Calculated properties

We ran r²SCAN with HSE06 band edges on Mg_Na in K5Mo4Na3O16 (space group P1) (1a site (0.7, 0.36, 0.08), most favorable growth conditions for the defect) (remark: further charges may be stable) and found that its formation energy with Fermi level in mid gap is -0.57 eV. When Sr vacancy in Sr3BN3 (space group P4/mmm) (site 2h at 0.5 0.5 0.29, in the growth that favours it most) is calculated with r²SCAN with HSE06 band edges, the formation energy with Fermi level in mid gap is 2.03 eV. When interstitial H in KCu2NbSe4 (space group Ama2) (in the growth that favours it most) is calculated with r²SCAN+rVV10 with HSE06 band edges, the formation energy with Fermi level in mid gap is 1.92 eV. We ran r²SCAN with HSE06 band edges on Eu on Ca's site in CaMgGe2O6 (space group C2/c) (in the growth that favours it most) and found that its formation energy with Fermi level in mid gap is -0.57 eV. We ran r²SCAN with HSE06 band edges on Zn_Ba in Ba3O6PtZn (space group R-3c) (under the most favorable growth conditions for the defect) (remark: further charges may be stable) and found that its formation energy with Fermi level in mid gap is 1.71 eV. We ran r²SCAN with HSE06 band edges on Si_P in Ag3Ge3P6Sn2 (space group I-43m) (under the most favorable growth conditions for the defect) and found that its formation energy with Fermi level in mid gap is 0.57 eV. We ran r²SCAN with HSE06 band edges on Se_S in ordered ZnSe0.25S0.75 (space group R3m) (3a site (0, 0, 0.06), most favorable growth conditions for the defect) and found that its formation energy with Fermi level in mid gap is 0.02 eV. When V_Ge in GeLi4O4 (space group Cmcm) (under the most favorable growth conditions for the defect) is calculated with r²SCAN with HSE06 band edges (remark: further charges may be stable), the formation energy with Fermi level in mid gap is 4.13 eV. When Co_Si in 2H-CSi (under the most favorable growth conditions for the defect) is calculated with r²SCAN with HSE06 band edges, the formation energy with Fermi level in mid gap is 3.94 eV. When interstitial Li in LiMg2RuH7 (space group P63/mmc) (in equilibrium with the phases into which the crystal would decompose) is calculated with r²SCAN with HSE06 band edges, the formation energy with Fermi level in mid gap is -0.65 eV. We ran r²SCAN with HSE06 band edges on O_Sb in RhSb2 (space group P21/c) (Wyckoff site 4e at 0.16, 0.14, 0.83, growth conditions giving the lowest defect formation energy) (remark: further charges may be stable) and found that its formation energy with Fermi level in mid gap is 2.61 eV. We ran r²SCAN+rVV10 with HSE06 band edges on Li_Cd in CdInPS (space group R3m) (under the most favorable growth conditions for the defect) (remark: further charges may be stable) and found that its formation energy with Fermi level in mid gap is 0.73 eV. We ran r²SCAN with HSE06 band edges on La on Ca's site in CaAlTaO5 (space group C2/c) (in the growth that favours it most) (remark: further charges may be stable) and found that its formation energy with Fermi level in mid gap is -1.41 eV. We ran r²SCAN+rVV10 with HSE06 band edges on Mg on Hg's site in Mg3HgTe4 (space group P-43m) (in the growth that favours it most) and found that its formation energy with Fermi level in mid gap is -0.05 eV. When Sn_In in CaIn2O4 (space group Fd-3m) (under the most favorable growth conditions for the defect) is calculated with r²SCAN with HSE06 band edges, the formation energy with Fermi level in mid gap is -1.02 eV. When Ag_Ca in AgBiCa2S4 (space group Fmm2) (under the most favorable growth conditions for the defect) is calculated with r²SCAN with HSE06 band edges (remark: further charges may be stable), the formation energy with Fermi level in mid gap is 0.02 eV.